DFT results

* ordered TiTe₁.₅Se₀.₅ in P-3m1, trigonal: r2SCAN+rVV10 energy above the convex hull 12 meV per atom, E_coh per atom 4.28 eV per atom, DOS at E_F 0.37 per eV per atom, bare linear specific-heat coefficient γ_b 2.64 mJ/(mol K²), ρ_calc 5.89 g cm⁻³, spin-orbit-corrected formation energy per atom -0.939 eV per atom
* MnTeS in P3m1, trigonal: r2SCAN+rVV10 energy above the convex hull 153 meV per atom, E_coh per atom 3.60 eV per atom, DOS at E_F 0.36 per eV per atom, bare linear specific-heat coefficient γ_b 2.52 mJ/(mol K²), ρ_calc 5.44 g cm⁻³, spin-orbit-corrected formation energy per atom -0.584 eV per atom
* TaCoNi4 in F-43m: DFT-r2SCAN energy above the convex hull 59 meV per atom, E_coh per atom 5.39 eV per atom, DOS at E_F 0.52 per eV per atom, bare linear specific-heat coefficient γ_b 7.32 mJ/(mol K²), ρ_calc 11.24 g cm⁻³, spin-orbit-corrected formation energy per atom -0.176 eV per atom
* TiCrB₂ in Amm2, orthorhombic: DFT-r2SCAN energy above the convex hull 114 meV per atom, E_coh per atom 5.86 eV per atom, DOS at E_F 0.17 per eV per atom, bare linear specific-heat coefficient γ_b 1.60 mJ/(mol K²), ρ_calc 5.46 g cm⁻³
* CrFe₂As₆ in P2/m, monoclinic: DFT-r2SCAN energy above the convex hull 20 meV per atom, E_coh per atom 3.50 eV per atom, DOS at E_F 0.27 per eV per atom, bare linear specific-heat coefficient γ_b 5.85 mJ/(mol K²), ρ_calc 7.06 g cm⁻³
* Pd₈Au₂Te in C2/m, monoclinic: DFT-r2SCAN energy above the convex hull 6 meV per atom, E_coh per atom 3.96 eV per atom, DOS at E_F 0.53 per eV per atom, bare linear specific-heat coefficient γ_b 13.9 mJ/(mol K²), ρ_calc 13.02 g cm⁻³, spin-orbit-corrected formation energy per atom -0.148 eV per atom
* ScIn2Al in P4/mmm: DFT-r2SCAN energy above the convex hull 57 meV per atom, E_coh per atom 3.47 eV per atom, DOS at E_F 0.43 per eV per atom, bare linear specific-heat coefficient γ_b 4.04 mJ/(mol K²), ρ_calc 6.06 g cm⁻³
* Nb₅P₃ in Pnma, orthorhombic: DFT-r2SCAN energy above the convex hull 0.0 meV per atom, E_coh per atom 6.27 eV per atom, DOS at E_F 0.52 per eV per atom, bare linear specific-heat coefficient γ_b 9.84 mJ/(mol K²), ρ_calc 7.34 g cm⁻³
* Hf₂Pd₃Cu₄ in C2/m, monoclinic: DFT-r2SCAN energy above the convex hull 88 meV per atom, E_coh per atom 4.93 eV per atom, DOS at E_F 0.29 per eV per atom, bare linear specific-heat coefficient γ_b 6.21 mJ/(mol K²), ρ_calc 11.73 g cm⁻³, spin-orbit-corrected formation energy per atom -0.418 eV per atom
* SrCoGa₄ in Pmma, orthorhombic: DFT-r2SCAN energy above the convex hull 59 meV per atom, E_coh per atom 3.33 eV per atom, DOS at E_F 0.33 per eV per atom, bare linear specific-heat coefficient γ_b 4.62 mJ/(mol K²), ρ_calc 6.39 g cm⁻³
* Ti₃NbSn₂C₂ in P3m1, trigonal: DFT-r2SCAN energy above the convex hull 0.0 meV per atom, E_coh per atom 6.00 eV per atom, DOS at E_F 0.49 per eV per atom, bare linear specific-heat coefficient γ_b 9.28 mJ/(mol K²), ρ_calc 6.86 g cm⁻³, spin-orbit-corrected formation energy per atom -0.724 eV per atom
* Rh₅Ir₄ in I4/mmm, tetragonal: DFT-r2SCAN energy above the convex hull 5 meV per atom, E_coh per atom 6.21 eV per atom, DOS at E_F 0.95 per eV per atom, bare linear specific-heat coefficient γ_b 20.07 mJ/(mol K²), ρ_calc 16.99 g cm⁻³, spin-orbit-corrected formation energy per atom -0.033 eV per atom
* Hf2TiRh3 in P-3m1: DFT-r2SCAN energy above the convex hull 92 meV per atom, E_coh per atom 6.45 eV per atom, DOS at E_F 1.09 per eV per atom, bare linear specific-heat coefficient γ_b 15.42 mJ/(mol K²), ρ_calc 12.01 g cm⁻³, spin-orbit-corrected formation energy per atom -0.830 eV per atom
* NiMnPdS₄ in Imma, orthorhombic: DFT-r2SCAN energy above the convex hull 73 meV per atom, E_coh per atom 3.96 eV per atom, DOS at E_F 0.39 per eV per atom, bare linear specific-heat coefficient γ_b 6.44 mJ/(mol K²), ρ_calc 4.96 g cm⁻³
* Nb₂VSb in Ama2, orthorhombic: DFT-r2SCAN energy above the convex hull 46 meV per atom, E_coh per atom 5.31 eV per atom, DOS at E_F 0.39 per eV per atom, bare linear specific-heat coefficient γ_b 3.72 mJ/(mol K²), ρ_calc 8.60 g cm⁻³, spin-orbit-corrected formation energy per atom -0.288 eV per atom
* BaIn₆Bi₄ in P-6m2, hexagonal: r2SCAN+rVV10 energy above the convex hull 107 meV per atom, E_coh per atom 2.73 eV per atom, DOS at E_F 0.33 per eV per atom, bare linear specific-heat coefficient γ_b 8.5 mJ/(mol K²), ρ_calc 7.78 g cm⁻³, spin-orbit-corrected formation energy per atom -0.151 eV per atom